CrAcSbO₆ (Cc) by DFT-HSE06 → theoretical VBM–CBM gap 2.81 eV